Hf2VO6 in P42/mnm was studied in PBE, where its density equals 7.82 g/cm³, its energy above competing phases equals 101 meV/atom and its cohesive energy equals 7.11 eV/atom. Within r²SCAN+D4, S$_{18}$Cl$_{2}$ in #5 is found to have a density of 1.94 g/cm³ and an energy above competing phases of 34 meV/atom. Si in #122 was studied in LAK, where its density equals 2.11 g/cm³ and its energy above competing phases equals 110 meV/atom. As measured, Si (Fd-3m) has a density of 2.33 g/cm³ (bulk). MnFe$_{2}$Pd$_{3}$ in #47 was studied in PBEsol, where its density equals 9.887 g/cm³, its mean distance to the nearest neighbour equals 2.627 Å, its lattice constant a equals 2.733 Å, its lattice constant b equals 3.675 Å, its lattice constant c equals 8.125 Å and its mean distance from the Pd site to its 12 nearest neighbours equals 2.681 Å. SnReF$_{6}$ in #225 was studied in r2SCAN, where its density equals 4.26 g/cm³, its energy above competing phases equals 24 meV/atom and its cohesive energy equals 4.31 eV/atom. fergusonite LaNbO$_{4}$ was studied in r2SCAN, where its density equals 5.85 g/cm³, its energy above competing phases equals -84 meV/atom and its cohesive energy equals 7.05 eV/atom. Experimentally, LaNbO4 (C2/c) has a density of 5.906 g/cm³ (monoclinic, powder, X-ray density, XRD unit cell). U$_{3}$Pt$_{3}$Ga$_{8}$ in #71 was studied in PBEsol, where its density equals 12.49 g/cm³ and its states at Fermi level equals 1.79 per eV per atom. Within r2SCAN, Mg6IrAl2 in P-62m is found to have a density of 3.79 g/cm³, an energy above competing phases of 164 meV/atom, a cohesive energy of 2.87 eV/atom and a states at Fermi level of 0.30 per eV per atom. Ca$_{2}$TiO$_{4}$ in #62 was studied in r2SCAN, where its density equals 3.08 g/cm³ and its cohesive energy equals 6.27 eV/atom. Hf$_{12}$Co$_{2}$Be$_{4}$Sn in #71 (spin-unpolarized) was studied in r2SCAN, where its density equals 11.62 g/cm³, its cohesive energy equals 5.56 eV/atom and its states at Fermi level equals 0.769 per eV per atom. Na$_{2}$Pd$_{3}$Pb$_{4}$ in #166 was studied in r2SCAN, where its density equals 9.17 g/cm³ and its states at Fermi level equals 0.444 per eV per atom. Within PBE+D3(BJ), Zn$_{2}$SbBr in #160 is found to have a density of 4.818 g/cm³, a mean distance to the nearest neighbour of 2.600 Å, a lattice constant a of 4.402 Å and a mean distance from the Sb site to its 4 nearest neighbours of 2.552 Å. In2Nb3Br9 in C2/m was studied in r²SCAN+rVV10, where its density equals 5.11 g/cm³, its energy above competing phases equals 7 meV/atom and its cohesive energy equals 3.77 eV/atom. Within r2SCAN, PdSe$_{2}$ in #58 is found to have a density of 6.26 g/cm³ and a cohesive energy of 3.33 eV/atom. When PdSe2 (distorted pyrite-type orthorhombic, Pbca) is measured, the density is 6.77 g/cm³. Within r2SCAN, ordered inverse spinel Zn$_{2}$SnO$_{4}$ in #91 is found to have a density of 6.42 g/cm³, an energy above competing phases of 8 meV/atom and a cohesive energy of 4.24 eV/atom. Experiment gives Zn2SnO4 (spinel, Fd-3m) a density of 6.393 g/cm³ (X-ray density). Within PBE, Nb2Mn3Ir5 in P4/m is found to have a density of 14.88 g/cm³, a cohesive energy of 6.64 eV/atom and a states at Fermi level of 0.50 per eV per atom. GaBP$_{2}$O$_{8}$ in #82 was studied in r2SCAN, where its density equals 3.00 g/cm³, its energy above competing phases equals 15 meV/atom and its cohesive energy equals 5.59 eV/atom. GdRhTl$_{5}$ in #123 was studied in r2SCAN, where its density equals 12.20 g/cm³, its energy above competing phases equals 49 meV/atom, its cohesive energy equals 3.05 eV/atom and its states at Fermi level equals 0.38 per eV per atom. Within r²SCAN+rVV10, Li$_{2}$SnS$_{3}$ in #44 is found to have a density of 2.91 g/cm³, an energy above competing phases of 26 meV/atom and a cohesive energy of 3.70 eV/atom. Experiment gives Li2SnS3 (monoclinic, C2/c) a density of 3.507 g/cm³ (X-ray density). NaV$_{7}$O$_{8}$ in #225 was studied in r2SCAN, where its density equals 5.34 g/cm³, its cohesive energy equals 5.79 eV/atom and its states at Fermi level equals 0.68 per eV per atom. LiNiMn$_{2}$F$_{7}$ in #2 was studied in r²SCAN+U, where its density equals 4.02 g/cm³ and its energy above competing phases equals 43 meV/atom. W$_{2}$Si$_{3}$ in #139 was studied in r2SCAN, where its density equals 11.00 g/cm³, its cohesive energy equals 6.05 eV/atom and its states at Fermi level equals 0.571 per eV per atom. LiSi$_{2}$B in #136 was studied in r2SCAN, where its density equals 2.31 g/cm³, its energy above competing phases equals 120 meV/atom and its cohesive energy equals 4.32 eV/atom. ZnHfF$_{6}$ in #148 was studied in r2SCAN, where its density equals 5.12 g/cm³, its energy above competing phases equals 10 meV/atom and its cohesive energy equals 5.15 eV/atom.